AsBiSe (Pnma, #62)
functional: r²SCAN+rVV10
second-order elastic constant C$_{44}$: 21.9 GPa
second-order elastic constant C$_{55}$: 18.6 GPa
second-order elastic constant C$_{66}$: 40.4 GPa

As$_{8}$Na$_{2}$Sn$_{2}$Zn$_{7}$ (P$\bar{4}$m2, #115)
functional: r²SCAN+rVV10
theoretical energy gap: 0.1 eV

O$_{4}$Sc$_{2}$Zn (R3m, #160), under an applied pressure of 4 GPa
functional: SOGGA11
average volume per atom: 12 A^3/atom

HgI$_{3}$Pu (P$\bar{1}$, #2)
functional: r²SCAN+rVV10
average QTAIM atomic volume of Hg: 42.7 Å3
average QTAIM atomic volume of Pu: 22.7 Å3
average QTAIM atomic volume of I: 50.1 Å3

Co7Ni2 (P-31m), (11-20) surface, 8.5 Å film
functional: DFT (r2SCAN)
magnetic moment per atom: 1.6 μB per atom

Ag$_{3}$GaPd$_{6}$ (P2$_{1}$/m, #11)
functional: DFT (r2SCAN)
ħω_p: 3.96 eV
Fermi velocity v$_{F}$ (rms): 4.51 ×10⁵ m/s
product of resistivity and mean free path: 16.6 ×10⁻¹⁶ Ω m²
smallest principal plasma frequency: 3.66 eV
largest principal plasma frequency: 4.23 eV
ρ × λ (best axis): 15.2 ×10⁻¹⁶ Ω m²

Ba$_{2}$GaNbO$_{6}$ (Fm$\bar{3}$m, #225), interstitial H
functional: r²SCAN with HSE06 band edges
trap level E$_{t}$ − E$_{v}$ (+1/0): 3.92 eV

zinc diazide (Zn(N$_{3}$)$_{2}$) (C2, #5), hole-type charge carriers
functional: r²SCAN + spin-orbit coupling
S at carrier concentration 1e+18 cm⁻³ and T = 900 K: 796 uV/K
S at carrier concentration 1e+19 cm⁻³ and T = 900 K: 598 uV/K
S at carrier concentration 1e+20 cm⁻³ and T = 900 K: 401 uV/K
S at carrier concentration 1e+21 cm⁻³ and T = 900 K: 214 uV/K

Br$_{5}$CsNaNp (C2/c, #15)
functional: r²SCAN+U
nearest-neighbour bond length d(Na–Br): 2.82 Å
nearest-neighbour bond length d(Np–Br): 2.90 Å
nearest-neighbour bond length d(Cs–Br): 3.62 Å

BaSi(PO4)2 (C2/m), (11-2) surface
functional: DFT (r2SCAN)
surface formation energy: 0.7 J/m2

CoFe$_{4}$Si (P4/mmm, #123)
functional: DFT (r2SCAN)
magnetic moment per atom: 0.0 μB per atom

Zn3O(SO4)2 (Cmcm), holes
functional: HSE06 + spin-orbit coupling
peak relaxation-time-normalized power factor at 300 K: 6.6 ×10¹⁰ W/(m K² s)
peak relaxation-time-normalized power factor at 600 K: 11 ×10¹⁰ W/(m K² s)
peak relaxation-time-normalized power factor at 900 K: 14 ×10¹⁰ W/(m K² s)

Ba$_{2}$Bi$_{2}$Zn (Cmc2$_{1}$, #36)
functional: r²SCAN+rVV10
energy separation between the two highest valence bands: 0.11 eV

F$_{5}$SrTl (C2/c, #15)
functional: DFT (r2SCAN)
nearest-neighbour bond length d(Tl–F): 2.23 Å
nearest-neighbour bond length d(Sr–F): 2.54 Å

Sn$_{3}$Yb$_{5}$ (I4/mcm, #140)
functional: DFT (r2SCAN)
electron count per formula unit in the interstitial region: 0.02

Al$_{4}$InLiS$_{4}$Se$_{4}$ (P$\bar{4}$2m, #111)
functional: PET-OMAD-S (machine-learned potential)
bulk modulus K: 34 GPa

CdHgSe$_{2}$ (R3m, #160)
functional: DFT (r2SCAN)
lowest zone-centre optic mode frequency (negative when imaginary): 24.90 1/cm
in-plane (⊥ c) lattice thermal conductivity at 300 K: 1.424 W/(m·K)

P6$_{3}$/mmc CuAlO$_{2}$(10$\bar{1}$0)/P4$_{2}$/mnm TiO$_{2}$(100)
functional: r²SCAN+rVV10
interface separation energy: 1.52 J/m2
minimum interfacial distance: 1.81 Å
dipole-induced potential shift at the interface: -0.95 eV

WNi14Ga (P4/mmm)
functional: r²SCAN + spin-orbit coupling
local orbital moment on W for spin quantisation along the c axis: 0.000 Bohr magnetons
W orbital moment for magnetization along the a axis: -0.003 Bohr magnetons

I$_{4}$MnRb$_{2}$ (P2$_{1}$/m, #11)
functional: r²SCAN+U+rVV10
distance to the convex hull: 0.0 meV per atom
calculated density: 3.99 g/cm³
spin-orbit-corrected formation energy per atom: -1.331 eV atom⁻¹

CdHgTe$_{2}$ (P3m1, #156), evaluated at temperature T = 300 K
functional: r²SCAN+rVV10
50% thermal conductivity accumulation frequency: 26 1/cm
90% thermal conductivity accumulation frequency: 74 1/cm

amorphous Ti52Ga48 oxide
functional: r²SCAN with HSE06's shift
remark: a learned potential made the glass
theoretical Tauc optical gap: 4.238 eV
real part of the refractive index at 633 nm: 2.153

K2ZnSbH (P21/m)
functional: r²SCAN+rVV10
average volume per atom: 28 A^3/atom

Y6GeTe2Se3 (C2/m)
functional: r²SCAN+rVV10
V$_{zz}$(Ge): -0.77 ×10²¹ V/m²
EFG asymmetry parameter η at the Ge site: 0.03
Ge NQCC (absolute value): 3.67 MHz
highest pure quadrupole resonance frequency of germanium: 0.612 MHz
V$_{zz}$(Te): 1.95 ×10²¹ V/m²
EFG asymmetry parameter η at the Te site: 0.11